First-principles data

Ag$_{3}$In$_{2}$Ga$_{2}$ (space group C2/m) was studied in r2SCAN, where its calculated band gap equals 0.00 eV.

Within r²SCAN0, BeCdHg4Zn2Te8 (space group Cm) (at 2 GPa) is found to have a calculated band gap of 1.70 eV.

Within PBEsol0, Al2CO (space group R-3m) is found to have a calculated band gap of 2.42 eV.

A (001) thin film of HfZr$_{2}$Rh$_{3}$ (approximately 15 Å thick, indexed in the ordered unit cell, with Co on the outermost Rh sites) was studied in OFR2, where its calculated band gap equals 0.00 eV.